DFT results

We ran r²SCAN on Be3CrN4 [P-43m] and found that its Fröhlich polaron coupling constant αe of conduction-band electrons is 1.54, its electron Fröhlich polaron binding energy E_pol is 172.2 meV, its Fröhlich coupling constant for holes is 1.16, its Fröhlich polaron binding energy for holes is 129.5 meV and its Fröhlich polaron mass for holes is 1.752 m₀.
When the 99Ru Mössbauer parameters of monoclinic CrMn5Ru2 [C2] is calculated with r²SCAN, the δ(Ru) relative to metallic Ru is -0.15 mm/s, the Ru quadrupole coupling constant is -0.19 mm/s, the electric field gradient Vzz at Ru is -2.49 ×10²¹ V/m² and the electric field gradient asymmetry η at the ruthenium nucleus is 0.91.
We ran r2SCAN + spin-orbit coupling on holes in Ba(SCN)2 [C2/c] (remark: The holes are so heavy that they may hop rather than move in bands, which the calculation assumes) and found that its highest power factor normalised by the relaxation time at room temperature is 9.0 ×10¹⁰ W/(m K² s), its highest power factor normalised by the relaxation time at 600 K is 12 ×10¹⁰ W/(m K² s) and its highest power factor normalised by the relaxation time at 900 K is 13 ×10¹⁰ W/(m K² s).
When orthorhombic ZnSc4Se3 [Cmmm] is calculated with r²SCAN, the spectral extent of optical hyperbolicity is 0.00 eV and the mean interband ε″ (800–2500 nm) is 24.